Computed values

crystal; symmetry; method; remark; magnetic moment [μB/formula unit]
HfMnRu2; No. 123; AM05; -; 3.34
LiVF3; R3c; r2SCAN+U; -; 3.0
Ba3Si2As4; C2/c; r2SCAN+rVV10; -; 0.00
CrAl3; No. 139; r2SCAN+rVV10; not the ground state; 2.58
C12H16Br4CuN2; No. 2; r2SCAN+rVV10; -; 0.00
KNpF6; Fm-3m; r2SCAN; -; 2.0
Pt5Ni; No. 6; r2SCAN; "doubtful; another spin order may be lower"; 2.00
LiMgB; No. 216; PBEsol; -; 0.00